Calculated properties

At the GGA-PBEsol level, C3HfN3Zr5 (space group P3m1) shows a C33 of 486.7 GPa, a C44 of 120.1 GPa, a Poisson's ratio (Hill) of 0.251, an isotropic aggregate V_P of 7.359 km/s, a speed of sound (shear waves, polycrystal) of 4.245 km/s and a Debye temperature from elastic wave velocities of 609.5 K. At the r2SCAN+U level, elpasolite Cl6Cs2NaU shows an elastic constant C11 of 41.6 GPa, an elastic constant C12 of 9.5 GPa and an elastic constant C44 of 8.4 GPa.